compound; symmetry; functional; result
KAg2PSeS3; Cm; r²SCAN; average volume per atom 24 Å^3/atom
In2O(PO4); P-1; r²SCAN; "average QTAIM atomic volume of In 14.4 Å3; average QTAIM atomic volume of P 2.8 Å3; average QTAIM atomic volume of O 13.7 Å3"
Cu2Zn3; Fdd2; r²SCAN; "hyperbolic bandwidth 0.00 eV; mean imaginary dielectric constant ε₂ due to interband transitions at wavelengths of 800 to 2500 nm 49"
Ag2GeSiTe4; Fmm2; PBEsol; average volume per atom 30 Å^3/atom
RhNb3Se6; P6322; r²SCAN; "number of electrons in occupied 4d states per Rh atom 8.1; centre of gravity of the occupied Rh 4d states with respect to the Fermi energy -3.05 eV; number of electrons in occupied 4d states per Nb atom 4.2; centre of gravity of the occupied Nb 4d states with respect to the Fermi energy -3.06 eV; number of electrons in occupied 4p states per Se atom 4.3; centre of gravity of the occupied Se 4p states with respect to the Fermi energy -4.10 eV"
Ta3NiC; Cmcm; r²SCAN; "plasma frequency 3.49 eV; r.m.s. Fermi speed 3.02 ×10⁵ m/s; resistivity–mean free path product (ρλ) 13.5 ×10⁻¹⁶ Ω m²; smallest principal plasma frequency 2.69 eV; max. plasma freq. 4.60 eV; figure of merit ρλ along the optimal transport axis 8.05 ×10⁻¹⁶ Ω m²"
ZrTaNb2Ge2; P4mm; PBEsol; wavenumber of the lowest-lying optical phonon at the Brillouin zone centre (negative if imaginary) 81.46 cm⁻¹
K3AgF6; P21/c; r²SCAN; "out-of-plane hole effective mass (⊥ ab) 11 m_0; hole mass along the b-axis 14 m_0; a-axis hole mass mh,a 16 m_0"